Calculated properties

compound  symmetry  method  result
Chevrel-phase ErMo6Se8  -  r²SCAN  unit cell volume (hexagonal axes) 919.4 Å³; number of atoms in the cell 45
tetragonal ThBi2  No. 129  r²SCAN  unit cell volume 193.6 Å³; number of formula units Z 2
tetragonal BeGeP2  No. 122  r2SCAN+rVV10  unit cell volume (16 atoms) 277.6 Å³
tetragonal MgLi2TiSe4  No. 82  DFT-LDA  unit cell volume 374.9 Å³; number of formula units Z 2
La3AsPSe  C2/c  r2SCAN+SOC  unit cell volume (24 atoms) 688.2 Å³; volume per atom 28.67 Å³
cubic Cd6Si2N  No. 225  r2SCAN-L  unit cell volume 706.0 Å³; number of atoms in the cell 36
Zr3Cu4Ga2  P-62m  HSE  unit cell volume 145.9 Å³; number of formula units Z 1
cubic IrNiCuAl  No. 216  MACE-MPA-0 (machine-learned potential)  unit cell volume (Z = 4) 203.4 Å³